Computed values

* Cu2SiSTeSe (No. 4): PET-MAD-S 1.6 (machine-learned potential) G_VRH 28.24 GPa, VRH Young's modulus 74.33 GPa, isotropic Poisson ratio (VRH) 0.316, polycrystalline longitudinal sound velocity 4.509 km/s, speed of sound (shear waves, polycrystal) 2.339 km/s, Debye temperature derived from elastic moduli 282.0 K
* MgZn6S6Se (No. 160): PBEsol G_VRH 29.03 GPa, VRH Young's modulus 76.88 GPa, elastic stiffness coefficient c11 121.3 GPa, elastic stiffness coefficient c12 51.97 GPa, elastic stiffness coefficient c13 43.92 GPa
* GaSnNaF6 (No. 149): PET-MAD-S 1.6 (machine-learned potential) G_VRH 17.15 GPa, VRH Young's modulus 46.80 GPa, elastic stiffness coefficient c11 86.45 GPa, elastic stiffness coefficient c12 60.11 GPa, elastic stiffness coefficient c13 45.26 GPa, elastic stiffness coefficient c33 60.70 GPa
* C4H20B4F2N2O6 (No. 2), at 3 GPa: rVV10 G_VRH 8.84 GPa, VRH Young's modulus 24.41 GPa, isotropic Poisson ratio (VRH) 0.380